First-principles data

Formula	Space group	Theory	Remark	Maximum spin polarization of the current over all directions [%]	max. AM spin splitting [eV]	Average altermagnetic spin splitting [eV]
FeVSiO₅	C2/c, No. 15	r2SCAN+U	not an altermagnet, but too close in energy to one to be ranked	0.00	0.00	0.000
FeN	P4₂/mnm, No. 136	DFT (r2SCAN)	not an altermagnet	0.00	0.00	0.000